DFT results

ScNb4GaSi3 [P21] was studied in PBEsol, quasi-harmonic to first order, at constant pressure, with the electrons' part, if any, where its heat capacity at constant pressure at 300 K by PBEsol equals 201.6 J/(mol K).

Within PBEsol, quasi-harmonic to first order, at constant pressure, with the electrons' part, if any, Ga3Si5P2 [R3m] is found to have a heat capacity at constant pressure at 300 K by PBEsol of 212 J/(mol K).

Within PBEsol, quasi-harmonic to first order, at constant pressure, with the electrons' part, if any, LiNi2Ga3 [Immm] is found to have a heat capacity at constant pressure at 300 K by PBEsol of 144.0 J/(mol K).

YbAgAs [P-62m] was studied in PBEsol, quasi-harmonic to first order, at constant pressure, where its heat capacity at constant pressure at 300 K by PBEsol equals 75.9 J/(mol K).